Calculated properties

HSE06 hybrid DFT gives TiNbC [#156] (P3m1 chemical order, 25% hetero-pairs) (remark: doubtful: it includes the strain energy of another functional's geometry) an E_rel (reference: P-3m1 ordering, 12% unlike pairs) of 13.41 meV/atom.